Ta$_4$W (space group R$\bar{3}$m) by optB86b-vdW => unit-cell volume (hexagonal axes, 15 atoms) 261.8 Å³
Ti$_3$Ru (space group Immm) by r2SCAN meta-GGA => unit-cell volume 125.4 Å³, number of atoms in the cell 8
Mg$_4$Rh$_5$Ge (space group P4/mmm) by r2SCAN meta-GGA => unit-cell volume (10 atoms) 145.0 Å³
BiOF (space group P4/nmm) by r2SCAN meta-GGA => unit-cell volume 79.98 Å³, number of atoms in the cell 6
NiBTe$_3$ (space group R$\bar{3}$) by r²SCAN+rVV10 => unit-cell volume (hexagonal axes) 649.8 Å³, number of atoms in the cell 30
AgAlGeS$_4$ (space group C2) by HSE06 hybrid DFT => unit-cell volume (Z = 6) 960.5 Å³, volume per atom 22.87 Å³
Hf$_2$Ti$_2$S$_5$Se$_3$ (space group Pm) by rev-vdW-DF2 => unit-cell volume 257.8 Å³, number of atoms in the cell 12
TiNbSe$_4$ (space group P2/m) by r²SCAN+rVV10 => unit-cell volume 132.4 Å³, number of formula units Z 1
Cs$_2$MnF$_5$ (space group P4/mmm) by r²SCAN+U => unit-cell volume (Z = 1) 173.8 Å³
YFe$_2$SiP (space group I4mm) by TM => unit-cell volume (10 atoms) 139.2 Å³, volume per atom 13.92 Å³
spinel CdCr2O4 (space group Fd-3m) by rev-vdW-DF2 => unit-cell volume 640.1 Å³, number of formula units Z 8
TiZrSnC (space group P6$_3$mc) by MACE-MPA-0 (machine-learned potential) => unit-cell volume (Z = 2) 132.2 Å³